1. Au2 Ga1 La1 Zn1 in I-4m2: r²SCAN elastic constant C11 127 GPa, elastic constant C12 74.1 GPa, elastic constant C13 92.6 GPa, elastic constant C33 107 GPa, elastic constant C44 28.9 GPa, elastic constant C66 5.0 GPa
2. Ga8 Ge15 Sr4 (2-1-13) in R3: r2SCAN+rVV10 (remark: perhaps lowered by a distortion) surface energy γ 0.96 J m-2
3. Ac1 As1 O2 Ti1 in Cmcm: r²SCAN rms atomic displacement of actinium per Cartesian direction at 298 K 0.064 Å, rms atomic displacement of titanium per Cartesian direction at 298 K 0.097 Å, rms atomic displacement of arsenic per Cartesian direction at 298 K 0.071 Å, rms atomic displacement of oxygen per Cartesian direction at 298 K 0.077 Å
4. Ba1 Ga1 Li1 P2 in C2/m: GGA-PBEsol min. optical phonon freq. at Γ (imag. as negative) 57.50 cm^-1
5. Ca2 La3 Rh2 in C2/m: r²SCAN volume per atom 30.5 Å³ per atom
6. Br4 Cd1 Na2 in Cmmm, [001] axis strained uniaxially by -0.75%: SevenNet-l3i5 (machine-learned potential) E(ε) − E(0) 0.145 meV per atom, uniaxial stress (tension positive) -0.201 GPa
7. PbPu(AsO4)2 in C2/m: r²SCAN As–O nearest-neighbor distance 1.65 Å, Pu–O nearest-neighbor distance 2.17 Å, Pb–O nearest-neighbor distance 2.52 Å
8. Cs2AgNbSe4 in Fddd, at 300 K: r2SCAN+rVV10 cubic anharmonicity of the forces at classical thermal amplitudes as a percentage of the harmonic term 22, Γ_4ph as a percentage of Γ_total for heat-carrying phonons 19, coherence contribution to lattice thermal conductivity in percent 19
9. junction between In0.9375Ga0.0625As0.9375P0.0625 and In0.9375Al0.0625As0.4375P0.5625, pseudomorphic on AlAs0.375Sb0.625(001): HSE06 with spin–orbit coupling conduction band offset Ec(second layer) − Ec(first layer) 0.312 eV, valence band offset Ev(first layer) − Ev(second layer) 0.265 eV, theoretical band gap of the first layer 0.398 eV, theoretical band gap of the second layer 0.975 eV
10. Co2 Ni2 Ru3 (0001) in R-3m, 14.3 Å thick film: GGA-PBEsol density of states within about 0.2 eV of the Fermi energy 1.494 states/eV per atom, spin polarization ratio near the Fermi energy -8.92 %, max. atomic spin moment ms 0.941 μB
11. Al1 Fe2 Zr2 in Immm, ε = +3% along [100], all other strain components zero: r²SCAN min. optical phonon freq. at Γ (imag. as negative) 128.3 cm^-1
12. CaRh6SiP3 in P-6m2: r²SCAN real part of the dielectric function at 633 nm 5.7, absorptive part ε2 of the complex permittivity for 633 nm light 22
13. Ge1 I2 Sr4 Te1 in P2/m: r2SCAN+rVV10 conduction-band effective mass 0.38 m₀
14. C2 Pb1 Si8 Sn1 in P1: DFT-LDA density of states within about 0.4 eV of the Fermi energy 0.151 states/eV per atom
15. YHfPd4Al2 in P-6m2: r²SCAN spectral position of the reflectivity minimum 540 nm, R_min at the reflectivity dip 30 %
16. BaPt6Al12 in R-3m: r²SCAN optical absorption per unit volume of a small spherical particle in water between 400 and 700 nm 12 μm²/μm³, optical absorption per unit volume of a small spherical particle in water between 700 and 1350 nm 3.7 μm²/μm³
17. Nb1 Pt1 in Amm2, [001] axis strained uniaxially by +0.5%: r²SCAN unit-cell parameter a 4.666 Å, unit-cell parameter b 8.313 Å, c 5.143 Å, volumetric mass density 14.38 g/cm³, ⟨dNN⟩ 2.719 Å, minimum first-shell distance around Nb 2.689 Å
18. Co1 N2 Sr2 in C2/m: r²SCAN volume per atom 17.8 Å³ per atom
19. Hf5 Mn6 Nb1 in Immm: r²SCAN Nb–Mn nearest-neighbor distance 2.57 Å, Hf–Mn nearest-neighbor distance 2.78 Å
20. Mg7NiSi4O16 in P-1, at 600 K: r2SCAN+U phononic part of the thermal conductivity 4.9 W/(m·K), κL (isotopically pure) 5.0 W/(m·K), κph with boundary scattering for 100 nm grains 4.1 W/(m·K), phononic thermal diffusivity 1.4 mm²/s, volumetric heat capacity at constant volume 3.56 MJ/(m³ K), anharmonic linewidth/frequency (heat-capacity-weighted, %) 2.7
21. Cr3 Ga1 N1 (110) in P-4m2, terminated by CrGaN over 2 Cr and, on the other side, terminated by 2 Cr over CrGaN: r²SCAN γ_avg 1.95 J m-2, isotropic part of the mean tensile surface stress 1.3 N/m
22. Ba2 Ga2 Mg1 P4 in C2/m, Ba on the Mg site (BaMg), in the growth environment that most promotes this defect: r2SCAN with HSE06 band edges (remark: further charges may be stable) E_form (EF at midgap) 0.87 eV
23. Al4 Ti1 Y1 in F-43m: r²SCAN lightness (L*) 81, CIELAB red-green coordinate a* -1, colour coordinate b* 2, CIELAB chroma 2
24. C2 K1 S2 Zr3 in R-3m: r²SCAN bulk modulus B0 118 GPa
25. Nb7 Zn6 in R-3m: r²SCAN imaginary part of the dielectric constant due to interband transitions at 0.5 eV 97, imaginary part of the dielectric constant due to interband transitions at 0.75 eV 64, imaginary part of the dielectric constant due to interband transitions at 1 eV 55, imaginary part of the dielectric constant due to interband transitions at 1.25 eV 45, imaginary part of the dielectric constant due to interband transitions at 1.5 eV 36, imaginary part of the dielectric constant due to interband transitions at 2 eV 28
26. K4 O12 Zr5 (10-11) in P-3m1: r²SCAN surface energy γ 0.96 J m-2
27. Mn3 S8 Te1 in R-3m: r2SCAN+rVV10 plasma frequency 1.50 eV, Fermi-surface rms average of vF 2.74 ×10⁵ m/s, figure of merit ρ0λ 63.7 ×10⁻¹⁶ Ω m², lowest Drude plasma frequency 1.26 eV, ħω_p (max) 1.61 eV, resistivity scaling figure of merit ρλ for the best axis 56.9 ×10⁻¹⁶ Ω m²
28. Y2GaSi in P21/m: r²SCAN density of states at the Fermi energy 0.37 per eV per atom
29. K1 Rb1 S5 in Cm: HSE (remark: doubtful: it includes the strain energy of another functional's geometry) ΔHf -0.63 eV atom⁻¹
30. H6 Lu1 Na1 Ru1 in F-43m, +2.25% [110]/[001] shear strain: AM05 E(ε) − E(0) 0.736 meV per atom, τ 1.157 GPa
31. melilite-type Na2LiBe2F7 (110), terminated by a half-occupied layer of Li over 2 F: r²SCAN surface relaxation Δz of the outer Li atoms (relative to the slab center, outward positive) -0.50 Å
32. Ba1 Bi2 Cd1 In1 in R-3m: HSE06 with spin-orbit coupling momentum-space separation Δk of the Weyl nodes nearest the Fermi energy from HSE06 0.00 Å⁻¹, common logarithm of the number of conduction electrons per cubic centimetre at 300 K at the HSE06 level 19.3